We ran PBE on Nb5CoRh2 (P-4m2) and found that its D_calc is 9.30 g/cm3, its cohesive energy is 6.63 eV/atom and its density of states at the Fermi energy is 1.21 per eV per atom.
We ran r2SCAN on TiB2 (titanium diboride) (R-3m) and found that its D_calc is 4.12 g/cm3, its cohesive energy is 6.41 eV/atom and its density of states at the Fermi energy is 0.335 per eV per atom. In the lab, TiB2 (P6/mmm) shows a density of 4.5 g/cm³ (whisker) and a cohesive energy of 6.29 eV per atom (298 K).
We ran r2SCAN+rVV10 on Sr2MnGaO5 (Ima2) and found that its D_calc is 5.33 g/cm3, its decomposition energy (negative if stable) is -8 meV atom⁻¹ and its cohesive energy is 5.42 eV/atom.
We ran PBEsol on Heusler TaRu2Ga and found that its D_calc is 13.07 g/cm3, its avg. NN distance rNN is 2.654 angstrom, its unit cell dimension a is 6.128 angstrom and its average distance from the Ru site to its 8 nearest neighbors is 2.654 angstrom.
When GaRuCl7 (P-1) is calculated with r2SCAN+rVV10, the D_calc is 3.21 g/cm3, the decomposition energy (negative if stable) is 21 meV atom⁻¹ and the cohesive energy is 3.13 eV/atom.
When CsCaSb (P63/mmc) is calculated with PBE, the D_calc is 3.42 g/cm3, the decomposition energy (negative if stable) is 215 meV atom⁻¹ and the cohesive energy is 2.40 eV/atom.
We ran r2SCAN on LiCa2AlSi2 (Pmc21) and found that its D_calc is 2.26 g/cm3, its decomposition energy (negative if stable) is -46 meV atom⁻¹, its cohesive energy is 3.63 eV/atom and its density of states at the Fermi energy is 0.06 per eV per atom.
We ran r2SCAN on Co8H (P-3m1) and found that its D_calc is 8.89 g/cm3, its cohesive energy is 4.43 eV/atom and its density of states at the Fermi energy is 0.59 per eV per atom.
We ran r2SCAN on Na4HgCd2Al (P-4m2) (treated as non-magnetic) and found that its D_calc is 4.93 g/cm3, its cohesive energy is 1.40 eV/atom and its density of states at the Fermi energy is 0.34 per eV per atom.
We ran r2SCAN+rVV10 on CsAu (cesium auride) (P-62m) and found that its D_calc is 6.86 g/cm3 and its cohesive energy is 2.52 eV/atom. Experimentally, CsAu (CsCl type, Pm-3m) has a density of 7.065 g/cm³.
When Zr2HIBr5 (Amm2) is calculated with optB86b-vdW, the D_calc is 4.51 g/cm3, the decomposition energy (negative if stable) is 49 meV atom⁻¹ and the density of states at the Fermi energy is 0.12 per eV per atom.
When rock-salt potassium fluoride (+2% (001) biaxial strain) is calculated with PBEsol, the D_calc is 2.498 g/cm3, the avg. NN distance rNN is 2.634 angstrom, the shortest bond length from K to its first coordination sphere is 2.634 angstrom, the longest K bond length in the first coordination shell is 2.708 angstrom and the lattice strain Δd/d0 of the (001) planes is -0.798 %. In the lab, unstrained KF (NaCl type, Fm-3m) shows a density of 2.48 g/cm³ (293 K).